{"formula": "Sr2N2Cl", "sg": "C2/c", "xc": "PET-OMat-S (machine-learned potential)", "unit-cell volume (Z = 4) [Å³]": 409.8}
{"formula": "Al2H3F3", "sg": "P1", "xc": "r2SCAN", "volume of the conventional unit cell [Å³]": 157.9, "number of formula units Z": 2}
{"formula": "tetragonal AlAs4CdGaSn", "sg": "I-4, no. 82", "xc": "HSE06", "volume of the unit cell [Å³]": 406.7, "number of atoms in the cell": 16}
{"formula": "tetragonal Cu2Ir3Pt", "sg": "P4mm, no. 99", "xc": "SevenNet-l3i5 (machine-learned potential)", "volume of the conventional unit cell [Å³]": 84.44, "number of atoms in the cell": 6, "volume per atom [Å³]": 14.07}
{"formula": "bcc Fe", "sg": "Im-3m, no. 229", "xc": "PBEsol", "unit cell volume [Å³]": 21.63, "number of atoms in the cell": 2}
{"formula": "tetragonal LaMn2Si2", "sg": "I4/mmm, no. 139", "xc": "mBEEF", "remark": "doubtful", "volume of the conventional unit cell [Å³]": 185.5, "number of formula units Z": 2}
{"formula": "cubic Mo3Zn", "sg": "Pm-3n, no. 223", "xc": "LDA", "conventional cell volume (Z = 2) [Å³]": 115.6}
{"formula": "trigonal Mn3NbP6Ti2", "sg": "P-31m, no. 162", "xc": "SevenNet-0 (machine-learned potential)", "cell volume [Å³]": 176.5, "number of formula units Z": 1}
{"formula": "orthorhombic PtS2Se2Sn", "sg": "Imm2, no. 44", "xc": "MACE-MPA-0 (machine-learned potential)", "unit cell volume [Å³]": 578.9, "number of formula units Z": 4}
{"formula": "trigonal ReS3SeW", "sg": "P3m1, no. 156", "xc": "PBE+D3(BJ)", "cell volume [Å³]": 107.5, "number of atoms in the cell": 6}
{"formula": "hexagonal Se8SnW3", "sg": "P-6m2, no. 187", "xc": "GFN1-xTB (tight binding)", "remark": "doubtful: it relaxed to a cell whose proportions differ from the given one's by over 8%", "unit cell volume [Å³]": 228.2, "number of atoms in the cell": 12, "volume per atom [Å³]": 19.02}
{"formula": "Ca3SbN", "sg": "Pm-3m", "xc": "r2SCAN", "unit-cell volume [Å³]": 113.7, "number of atoms in the cell": 5}